We ran r2SCAN meta-GGA on Mn3Fe9Co (space group #1) and found that its unit cell volume (13 atoms) is 156.5 Å³.
We ran r²SCAN+rVV10 on RbK5O2Cl2 (space group #38) and found that its cell volume V (20 atoms) is 536.0 Å³.
When MnBrCl (space group #62) is calculated with r²SCAN+U, the unit cell volume is 301.2 Å³, the number of formula units Z is 4 and the volume per atom is 25.10 Å³.
When MnPd5 (space group Cmmm) is calculated with r2SCAN meta-GGA, the unit cell volume (12 atoms) is 178.5 Å³.
When Ga3AlN4 (space group Pm) is calculated with PET-OMAD-S (machine-learned potential), the volume of the conventional unit cell (8 atoms) is 89.22 Å³.
We ran SevenNet-l3i5 (machine-learned potential) on RuWO5 (space group Amm2) and found that its unit cell volume is 189.4 Å³ and its number of formula units Z is 2.
When Mn21Si2C6 (space group #146) is calculated with r2SCAN meta-GGA, the volume of the unit cell (hexagonal axes) is 906.5 Å³ and the number of formula units Z is 3.
When MgCoSiO4 (space group Pnma) is calculated with r²SCAN+U, the unit cell volume (28 atoms) is 292.9 Å³.
When CrTa3S6 (space group #182) is calculated with r2SCAN meta-GGA, the cell volume V (Z = 2) is 351.4 Å³.
We ran HSE06 hybrid DFT on InAl3N2As2 (space group #8) and found that its cell volume is 267.2 Å³ and its number of formula units Z is 2.
We ran MACE-MPA-0 (machine-learned potential) on Ti2RuC (space group #194) and found that its cell volume is 101.4 Å³ and its number of atoms in the cell is 8.
When Ge2C (space group #119) is calculated with DFT (PBEsol), the conventional cell volume is 179.8 Å³, the number of atoms in the cell is 12 and the volume per atom is 14.98 Å³.